Calculated properties

Compound  Symmetry  Functional  Result
MnPdAu₂  P4/mmm  DFT-r2SCAN  ε2^inter(0.5 eV) 36; ε2^inter(0.75 eV) 36; ε2^inter(1 eV) 42; ε2^inter(1.25 eV) 35; ε2^inter(1.5 eV) 31; ε2^inter(2 eV) 21
La₂RuCu₃Ga₄  P4̄m2  DFT-r2SCAN  ε2^inter(0.5 eV) 109; ε2^inter(0.75 eV) 54; ε2^inter(1 eV) 41; ε2^inter(1.25 eV) 30; ε2^inter(1.5 eV) 26; ε2^inter(2 eV) 16
CaIrGe  P21/c  DFT-r2SCAN  ε2^inter(3 eV) 13; ε2^inter(5 eV) 6.2
Sc₄Ni₂RhGa  R3̄m  DFT-r2SCAN  ε2^inter(0.5 eV) 153; ε2^inter(0.75 eV) 46; ε2^inter(1 eV) 25; ε2^inter(1.25 eV) 14; ε2^inter(1.5 eV) 9.5; ε2^inter(2 eV) 10
Y₃Rh₂Cu  P3̄m1  DFT-r2SCAN  ε2^inter(0.5 eV) 79; ε2^inter(0.75 eV) 38; ε2^inter(1 eV) 28; ε2^inter(1.25 eV) 18; ε2^inter(1.5 eV) 14; ε2^inter(2 eV) 9.7
ordered BaMg₂Ga₁.₅Al₀.₅  P4̄m2  DFT-r2SCAN  ε2^inter(3 eV) 14; ε2^inter(5 eV) 3.6
IrGa  C2/m  DFT-r2SCAN  ε2^inter(0.5 eV) 32; ε2^inter(0.75 eV) 29; ε2^inter(1 eV) 21; ε2^inter(1.25 eV) 20; ε2^inter(1.5 eV) 24; ε2^inter(2 eV) 22
LaRuIn  C2/m  DFT-r2SCAN  ε2^inter(3 eV) 13; ε2^inter(5 eV) 9.1
Sr₂PtAs₂  C2/m  r²SCAN+rVV10  ε2^inter(3 eV) 8.7; ε2^inter(5 eV) 6.3
LaFeGe₃  I4mm  DFT-r2SCAN  ε2^inter(0.5 eV) 41; ε2^inter(0.75 eV) 28; ε2^inter(1 eV) 34; ε2^inter(1.25 eV) 31; ε2^inter(1.5 eV) 28; ε2^inter(2 eV) 23
Mg₄IrPdIn₂  P6̄m2  DFT-r2SCAN  ε2^inter(0.5 eV) 53; ε2^inter(0.75 eV) 28; ε2^inter(1 eV) 19; ε2^inter(1.25 eV) 13; ε2^inter(1.5 eV) 12; ε2^inter(2 eV) 14
PdPtB  Pmn21  DFT-r2SCAN  ε2^inter(3 eV) 11; ε2^inter(5 eV) 11
Y₃Ni₈Al  R3m  DFT-r2SCAN  ε2^inter(0.5 eV) 79; ε2^inter(0.75 eV) 60; ε2^inter(1 eV) 42; ε2^inter(1.25 eV) 38; ε2^inter(1.5 eV) 30; ε2^inter(2 eV) 20
AmZnPO  R3̄m  DFT-r2SCAN  ε2^inter(3 eV) 4.0; ε2^inter(5 eV) 11
ScRuGa₂  P2₁/m  DFT-r2SCAN  ε2^inter(0.5 eV) 30; ε2^inter(0.75 eV) 29; ε2^inter(1 eV) 32; ε2^inter(1.25 eV) 26; ε2^inter(1.5 eV) 23; ε2^inter(2 eV) 22
Pd₂RhSe₆  C2/m  r²SCAN+rVV10  ε2^inter(3 eV) 14; ε2^inter(5 eV) 4.9
Sc₈As₃SeS₄  R3̄m  DFT-r2SCAN  ε2^inter(0.5 eV) 31; ε2^inter(0.75 eV) 9.9; ε2^inter(1 eV) 4.6; ε2^inter(1.25 eV) 2.8; ε2^inter(1.5 eV) 2.7; ε2^inter(2 eV) 4.2
Mg₂ZnAl₃  Cm  DFT-r2SCAN  ε2^inter(3 eV) 14; ε2^inter(5 eV) 2.1
SrIrSb₂  Cmcm  r²SCAN+rVV10  ε2^inter(0.5 eV) 48; ε2^inter(0.75 eV) 40; ε2^inter(1 eV) 27; ε2^inter(1.25 eV) 18; ε2^inter(1.5 eV) 14; ε2^inter(2 eV) 13
Sr₂CaPd₃Bi₄  P4̄m2  r²SCAN+rVV10  ε2^inter(3 eV) 11; ε2^inter(5 eV) 6.2
La₃Co₂In₃  C2/m  DFT-r2SCAN  ε2^inter(0.5 eV) 57; ε2^inter(0.75 eV) 44; ε2^inter(1 eV) 35; ε2^inter(1.25 eV) 28; ε2^inter(1.5 eV) 22; ε2^inter(2 eV) 22
Nb₄Rh  R3̄m  DFT-r2SCAN  ε2^inter(0.5 eV) 107; ε2^inter(0.75 eV) 82; ε2^inter(1 eV) 64; ε2^inter(1.25 eV) 58; ε2^inter(1.5 eV) 53; ε2^inter(2 eV) 33
Ca₅Sn₄  C2/m  DFT-r2SCAN  ε2^inter(0.5 eV) 6.7; ε2^inter(0.75 eV) 6.8; ε2^inter(1 eV) 12; ε2^inter(1.25 eV) 13; ε2^inter(1.5 eV) 14; ε2^inter(2 eV) 20
ordered Mg₁.₅Zn₄.₅Ag  Immm  DFT-r2SCAN  ε2^inter(0.5 eV) 133; ε2^inter(0.75 eV) 89; ε2^inter(1 eV) 56; ε2^inter(1.25 eV) 36; ε2^inter(1.5 eV) 28; ε2^inter(2 eV) 21